First-principles data

Hf3NbC2N2 in P4/mmm; PBEsol; volume of the conventional unit cell: 92.21 Å³; number of formula units Z: 1
orthorhombic Al<sub>2</sub>Co in Fddd; r²SCAN; volume of the conventional unit cell (Z = 16): 647.5 Å³